Calculated properties

DFT (r2SCAN) predicts that hexagonal Zn6Pr2Ge3 [P-62m, hexagonal] has an entropy of lattice vibrations at 50 K of 51 J/(mol K), an entropy of lattice vibrations at 100 K of 156 J/(mol K), an entropy of lattice vibrations at 200 K of 315 J/(mol K), an entropy of lattice vibrations at 298 K of 417 J/(mol K), an entropy of lattice vibrations at 600 K of 605 J/(mol K) and an entropy of lattice vibrations at 1000 K of 744 J/(mol K).